DFT-r2SCAN predicts that the Sc-Ag-Al compound ScAg8Al4 (space group I4/mmm) has an energy above the convex hull of 27 meV/atom, a cohesive energy of 3.33 eV/atom, a DOS at the Fermi level of 0.37 per eV per atom, a bare linear specific-heat coefficient γb of 11.3 mJ/(mol K²) and a mass density of 7.54 g/cm³.
DFT-r2SCAN predicts that the Ti-Au-Ga compound TiAuGa (space group P6_3/mmc) has an energy above the convex hull of 9 meV/atom, a cohesive energy of 4.13 eV/atom, a DOS at the Fermi level of 0.55 per eV per atom, a bare linear specific-heat coefficient γb of 3.90 mJ/(mol K²), a mass density of 10.6 g/cm³ and an E_form (SOC) of -0.508 eV/atom.